Calculated properties

We ran r2SCAN+rVV10 on C₁₈H₁₁ClN₃O₄Re (space group P1̄) and found that its nearest-neighbour O–H distance is 0.99 Å, its nearest-neighbour C–H distance is 1.08 Å, its nearest-neighbour C–O distance is 1.15 Å, its nearest-neighbour C–N distance is 1.34 Å, its nearest-neighbour Re–C distance is 1.89 Å and its nearest-neighbour H–Cl distance is 2.03 Å.

When Pd7Pt3Cu2 (space group P2/m) is calculated with r²SCAN, the Pd–Pd nearest-neighbor distance is 2.47 Å, the nearest-neighbour Pd–Cu distance is 2.59 Å and the Pt–Pt nearest-neighbor distance is 2.69 Å.

When Au₉Bi₂La (space group R3̄m) is calculated with r²SCAN, the Au–Au nearest-neighbor distance is 2.79 Å, the nearest-neighbour La–Au distance is 3.24 Å and the nearest-neighbour Au–Bi distance is 3.30 Å.

When KPS₅Zr (space group C2/m) is calculated with r2SCAN+rVV10, the nearest-neighbour P–S distance is 1.98 Å, the nearest-neighbour Zr–S distance is 2.43 Å and the nearest-neighbour K–S distance is 3.17 Å.

We ran r2SCAN+U+rVV10 on Br₅MoTl (space group P1̄) and found that its nearest-neighbour Mo–Br distance is 2.51 Å and its nearest-neighbour Tl–Br distance is 3.33 Å.

We ran r²SCAN on C₄IrY₃ (space group Immm) and found that its C–C nearest-neighbor distance is 1.46 Å, its nearest-neighbour Ir–C distance is 2.22 Å and its nearest-neighbour Y–C distance is 2.55 Å.

We ran r²SCAN on Mn₂PdPt₃ (space group Pmc2₁) and found that its nearest-neighbour Mn–Pd distance is 2.69 Å and its nearest-neighbour Mn–Pt distance is 2.70 Å.

We ran r²SCAN on C₂KN₄Y (space group Pbcn) and found that its nearest-neighbour C–N distance is 1.21 Å, its nearest-neighbour Y–N distance is 2.33 Å and its nearest-neighbour K–N distance is 2.86 Å.

When SrTa4O11 (space group P6322) is calculated with r²SCAN, the nearest-neighbour Ta–O distance is 1.96 Å and the nearest-neighbour Sr–O distance is 2.52 Å.

We ran r²SCAN on Pd6Cu2Ge (space group C2/m) and found that its nearest-neighbour Pd–Ge distance is 2.49 Å and its nearest-neighbour Pd–Cu distance is 2.56 Å.

When Cu₆GeZn₃ (space group P2₁/m) is calculated with r²SCAN, the nearest-neighbour Cu–Ge distance is 2.50 Å, the Cu–Cu nearest-neighbor distance is 2.52 Å and the nearest-neighbour Cu–Zn distance is 2.56 Å.

When BrCs₂F₆Na (space group I4/mmm) is calculated with r²SCAN, the nearest-neighbour Br–F distance is 1.91 Å, the nearest-neighbour Na–F distance is 2.18 Å and the nearest-neighbour Cs–F distance is 3.03 Å.